monoclinic Sn4Cu9Ag3 in Pm, no. 6
functional: DFT (PBE)
cell volume: 254.2 Å³
number of formula units Z: 1

rhombohedral Rh8Bi8O27 in R3m, no. 160
functional: DFT (r2SCAN)
cell volume (hexagonal axes): 1597 Å³
number of atoms in the cell: 129

CuAl2-type In2Ag
functional: SevenNet-0 (machine-learned potential)
cell volume (Z = 4): 282.7 Å³
volume per atom: 23.56 Å³

cubic AgLa2Sb3O11 in Pn-3, no. 201
functional: DFT (PBEsol)
cell volume (Z = 4): 881.3 Å³
volume per atom: 12.96 Å³

hexagonal Ir2Ba3LiO9 in P63/mmc, no. 194
functional: DFT (r2SCAN)
unit cell volume (Z = 2): 415.2 Å³
volume per atom: 13.84 Å³

rhombohedral Ag2Ca4Ge in R-3m, no. 166
functional: DFT (r2SCAN)
unit-cell volume (hexagonal axes, 21 atoms): 579.0 Å³

orthorhombic C6H6ClN in Pnma, no. 62
functional: r2SCAN+rVV10
unit-cell volume: 545.4 Å³
number of formula units Z: 4

monoclinic V2CP2 in C2/m, no. 12
functional: BEEF-vdW
volume of the conventional unit cell (10 atoms): 115.6 Å³

rhombohedral Bi2Sb2Te3 in R-3m, no. 166
functional: r2SCAN+D4
cell volume V (hexagonal axes, 21 atoms): 712.3 Å³
volume per atom: 33.92 Å³

orthorhombic Na2B3O in Cmcm, no. 63
functional: r2SCAN+rVV10
volume of the conventional unit cell: 273.1 Å³
number of atoms in the cell: 24

Heusler AlNi2Ti
functional: DFT (PBEsol)
volume of the unit cell: 197.8 Å³
number of formula units Z: 4

orthorhombic AuPd2Ba2 in Cmce, no. 64
functional: DFT (r2SCAN)
unit cell volume (20 atoms): 529.6 Å³
volume per atom: 26.48 Å³

tetragonal PbSnBeMgP4 in I-4, no. 82
functional: SevenNet-0 (machine-learned potential)
volume of the unit cell: 378.1 Å³
number of atoms in the cell: 16

cubic KI in Pm-3m, no. 221
functional: DFT (LDA)
unit cell volume (Z = 1): 70.33 Å³

hexagonal PdKCsGe2 in P-6m2, no. 187
functional: DFT (PBEsol)
unit cell volume (5 atoms): 205.7 Å³

tetragonal GaCuMg4 in I422, no. 97
functional: DFT (PBEsol)
unit-cell volume: 225.1 Å³
number of atoms in the cell: 12